cubic TiVC2 (#227) / SevenNet-l3i5 (machine-learned potential) / unit cell volume: 611.8 Å³ / number of formula units Z: 16
tetragonal NbAu2Co (#123) / GGA-PBEsol / unit-cell volume (4 atoms): 61.68 Å³
rhombohedral SbAgSe2 (#166) / r2SCAN+D3(BJ) / unit cell volume (hexagonal axes, 12 atoms): 280.0 Å³ / volume per atom: 23.34 Å³
rock-salt SiC (#225) / rVV10 / unit cell volume: 67.71 Å³ / number of atoms in the cell: 8 / volume per atom: 8.464 Å³